Simulation summary

## rhombohedral Ca1 Ni4 O2 S6 in R-3m, no. 166
hybrid DFT (HSE06) results
remark: doubtful: the cell and its end members may not have kept one structure
energy relative to the composition-weighted average of CaNi<sub>4</sub>O<sub>8</sub> and CaNi<sub>4</sub>S<sub>8</sub> in their R-3m forms: 113.2 meV atom⁻¹